First-principles data

r2SCAN+rVV10 predicts that Ba2Au2Bi (space group Immm) has a formation energy relative to the convex hull of 63 meV atom⁻¹, a cohesive energy of the solid of 3.79 eV/atom, a N(EF) of 0.35 per eV per atom, a Sommerfeld constant without mass enhancement of 4.05 mJ/(mol K²), a density of 9.46 g/cm³ and a formation energy with SOC of -0.846 eV/atom.
r²SCAN predicts that Zr3C2 (space group Fddd) has a formation energy relative to the convex hull of 0.0 meV atom⁻¹, a cohesive energy of the solid of 7.35 eV/atom, a N(EF) of 0.29 per eV per atom, a Sommerfeld constant without mass enhancement of 3.40 mJ/(mol K²) and a density of 6.28 g/cm³.
r²SCAN gives Fe5Zn2Al (space group I4/mmm) a formation energy relative to the convex hull of 25 meV atom⁻¹, a cohesive energy of the solid of 3.82 eV/atom, a N(EF) of 0.42 per eV per atom, a Sommerfeld constant without mass enhancement of 7.92 mJ/(mol K²) and a density of 7.33 g/cm³.
r²SCAN gives Mn3Co (space group P4/mmm) a formation energy relative to the convex hull of 73 meV atom⁻¹, a cohesive energy of the solid of 3.70 eV/atom, a N(EF) of 0.67 per eV per atom, a Sommerfeld constant without mass enhancement of 6.32 mJ/(mol K²) and a density of 7.19 g/cm³.
r²SCAN predicts that MnAu4 (space group I4/mmm) has a formation energy relative to the convex hull of 54 meV atom⁻¹, a cohesive energy of the solid of 3.53 eV/atom, a N(EF) of 0.33 per eV per atom, a Sommerfeld constant without mass enhancement of 3.85 mJ/(mol K²), a density of 16.34 g/cm³ and a formation energy with SOC of -0.148 eV/atom. When MnAu4 (ordered tetragonal, I4/m) is measured, the density is 16.7 g/cm³.
r²SCAN gives Ti4Al2CO (space group P-3m1) a formation energy relative to the convex hull of 55 meV atom⁻¹, a cohesive energy of the solid of 5.73 eV/atom, a N(EF) of 0.41 per eV per atom, a Sommerfeld constant without mass enhancement of 7.68 mJ/(mol K²) and a density of 4.25 g/cm³.
r²SCAN predicts that Fe2Rh9Pd (space group P4/mmm) has a formation energy relative to the convex hull of 47 meV atom⁻¹, a cohesive energy of the solid of 5.24 eV/atom, a N(EF) of 1.15 per eV per atom, a Sommerfeld constant without mass enhancement of 32.6 mJ/(mol K²) and a density of 11.59 g/cm³.
r²SCAN gives SrEuN4 (space group C2) a formation energy relative to the convex hull of 10 meV atom⁻¹, a cohesive energy of the solid of 4.58 eV/atom, a N(EF) of 0.43 per eV per atom, a Sommerfeld constant without mass enhancement of 6.12 mJ/(mol K²) and a density of 5.63 g/cm³.
r²SCAN predicts that CaYAl4 (space group F-43m) has a formation energy relative to the convex hull of 17 meV atom⁻¹, a cohesive energy of the solid of 3.88 eV/atom, a N(EF) of 0.51 per eV per atom, a Sommerfeld constant without mass enhancement of 7.14 mJ/(mol K²) and a density of 3.18 g/cm³.
r²SCAN gives Sr5Ag2Zn (space group I4/mcm) a formation energy relative to the convex hull of 3 meV atom⁻¹, a cohesive energy of the solid of 2.22 eV/atom, a N(EF) of 0.57 per eV per atom, a Sommerfeld constant without mass enhancement of 10.88 mJ/(mol K²) and a density of 4.15 g/cm³.
r²SCAN predicts that SrPd2In2 (space group C2/m) has a formation energy relative to the convex hull of 56 meV atom⁻¹, a cohesive energy of the solid of 3.61 eV/atom, a N(EF) of 0.46 per eV per atom, a Sommerfeld constant without mass enhancement of 5.40 mJ/(mol K²) and a density of 7.34 g/cm³.
r²SCAN predicts that Sc8Fe2Al (space group C2/m) has a formation energy relative to the convex hull of 145 meV atom⁻¹, a cohesive energy of the solid of 4.11 eV/atom, a N(EF) of 0.64 per eV per atom, a Sommerfeld constant without mass enhancement of 16.7 mJ/(mol K²) and a density of 3.50 g/cm³.